DFT results

crystal; symmetry; theory; volume of the unit cell (hexagonal axes) [Å³]; number of formula units Z; volume per atom [Å³]
NiCN2; R-3m; MACE-MPA-0 (machine-learned potential); 116.1; 3; 9.674